Simulation summary

Task: estimate the r²SCAN result for AuCu₃ (P6₃/mmc).
Answer: 3d orbital population per Cu atom (occupied states) 9.8, E_F-referenced center of mass of the occupied Cu 3d partial DOS -2.73 eV, 5d orbital population per Au atom (occupied states) 9.7 and E_F-referenced center of mass of the occupied Au 5d partial DOS -5.16 eV